Computed values

NaTiO(PO4) [P21/c], at 300 K; DFT-r2SCAN; frequency ω at which the normalized cumulative κ_L reaches 50% 124 cm^-1; frequency ω at which the normalized cumulative κ_L reaches 90% 691 cm^-1
orthorhombic BiInS3 [Pnma], nitrogen replacing sulfur, site 4c at 0.31 0.25 0.71; r²SCAN+rVV10 with HSE06 band edges; (3+/-) charge transition level above the VBM 0.99 eV; (3+/-) charge transition level below the CBM 1.19 eV
NbS2/single-layer WSSe (S side down) junction; r²SCAN+rVV10 with HSE06 band edges (remark: this method failed a lab check: a barrier's change between two contacts, against spectra); φ_Bn 1.77 eV; φ_Bp 0.160 eV
an amorphous solid of 58.1% CaO, 27.1% Al2O3, 7.9% SiO2, 6.9% MgO by moles; r²SCAN+rVV10 (remark: a learned potential made the glass; this method failed its lab check; its conductivities tend to be low); κ_AF at 100 K 0.532 W/m·K; κ_AF at 150 K 0.741 W/m·K; κ_AF at 200 K 0.877 W/m·K; κ_AF at 250 K 0.967 W/m·K; κ_AF at 400 K 1.11 W/m·K; κ_AF at 500 K 1.15 W/m·K
Pd4AuS [C2/c]; DFT-r2SCAN; intensity reflection coefficient at 450 nm 52 %; intensity reflection coefficient at 550 nm 56 %; intensity reflection coefficient at 633 nm 56 %; intensity reflection coefficient at 650 nm 56 %
La2FeCo3 [Cm]; DFT-r2SCAN; E_f 0.09 eV atom⁻¹
hexagonal ordered W0.875Mo0.125Se2 [P-6m2], inner-shell 3d electrons of Se atoms, reference: 2H-NbSe2, in space group 194; DFT-r2SCAN; E_B measured from E_VBM 54.15 eV; core-level shift (CLS) 1.05 eV; initial-state term of the binding energy shift ΔE_B 0.63 eV; final-state contribution to the core-level shift 0.41 eV
LaIrAl4 [Cmcm]; DFT-r2SCAN; average volume per atom 19.5 Å³ per atom